First-principles data

## wurtzite lanthanum mononitride (P63mc, hexagonal)
r2SCAN results
electron Frohlich coupling: 0.914
electron polaron binding: 60 meV
electron polaron mass: 0.52 m_e
hole Frohlich coupling: 1.75
hole polaron binding: 116 meV
hole polaron mass: 2.2 m_e

## Sr3ScP3 (Pnma, orthorhombic)
r2SCAN+rVV10 and r2SCAN results
electron Frohlich coupling: 1.64
electron polaron binding: 54 meV
electron polaron mass: 1.5 m_e
mean longitudinal polar phonon: 32 meV

## barium copper tin sulfide (BaCu2SnS4) (C2, monoclinic)
r2SCAN results
electron Frohlich coupling: 0.854
electron polaron binding: 21 meV
electron polaron mass: 0.38 m_e
mean longitudinal polar phonon: 24 meV

## Sr3P3N7 (P2/c)
r2SCAN results
electron Frohlich coupling: 3.16
electron polaron binding: 190 meV
hole Frohlich coupling: 3.78
hole polaron binding: 226 meV

## BiSeI (Pnma)
r2SCAN+rVV10 and r2SCAN results
electron Frohlich coupling: 1.36
electron polaron binding: 18 meV
electron polaron mass: 0.41 m_e
hole Frohlich coupling: 2.35
hole polaron binding: 32 meV
hole polaron mass: 1.4 m_e

## alpha-gallium(III) arsenate
r2SCAN results
electron Frohlich coupling: 1.80
electron polaron binding: 115 meV
electron polaron mass: 0.60 m_e
mean longitudinal polar phonon: 62 meV

## K2Pb3(CO3)3F2 (P63/mmc)
r2SCAN+rVV10 and r2SCAN results
electron Frohlich coupling: 4.02
electron polaron binding: 156 meV
electron polaron mass: 1.7 m_e
hole Frohlich coupling: 8.08
mean longitudinal polar phonon: 37 meV

## BiN2F3 (P21/m, monoclinic)
r2SCAN+rVV10 and r2SCAN results
electron Frohlich coupling: 7.69
hole Frohlich coupling: 10.1
mean longitudinal polar phonon: 40 meV

## AgRhSnS4 (Imma)
r2SCAN results
electron Frohlich coupling: 0.346
electron polaron binding: 8.6 meV
electron polaron mass: 0.37 m_e
hole Frohlich coupling: 0.622
hole polaron binding: 16 meV
hole polaron mass: 0.89 m_e

## BiSbF8 (P21/m, monoclinic)
r2SCAN+rVV10 and r2SCAN results
electron Frohlich coupling: 5.31
electron polaron binding: 225 meV
hole Frohlich coupling: 13.0
mean longitudinal polar phonon: 39 meV

## olivine-type calcium thiosilicate
r2SCAN results
electron Frohlich coupling: 2.55
electron polaron binding: 107 meV

## BaMg2V2O8 (R-3, rhombohedral)
r2SCAN results
electron Frohlich coupling: 8.80
hole Frohlich coupling: 7.90
mean longitudinal polar phonon: 50 meV

## Rb2Bi2(SeO3)3F2 (Cm)
r2SCAN results
electron Frohlich coupling: 3.59
electron polaron binding: 145 meV
electron polaron mass: 1.3 m_e
mean longitudinal polar phonon: 38 meV

## C4H6O6Zn (P21/c)
r2SCAN+rVV10 and r2SCAN results
electron Frohlich coupling: 7.83
mean longitudinal polar phonon: 49 meV

## Ba3As4 (Fdd2, orthorhombic)
r2SCAN+rVV10 and r2SCAN results
electron Frohlich coupling: 1.19
electron polaron binding: 20 meV
electron polaron mass: 0.84 m_e
hole Frohlich coupling: 1.30
hole polaron binding: 22 meV
hole polaron mass: 1.1 m_e

## hexagonal zinc telluride (P63mc, hexagonal)
r2SCAN+rVV10 and r2SCAN results
electron Frohlich coupling: 0.243
electron polaron binding: 6.3 meV
electron polaron mass: 0.12 m_e
hole Frohlich coupling: 0.525
hole polaron binding: 14 meV
hole polaron mass: 0.74 m_e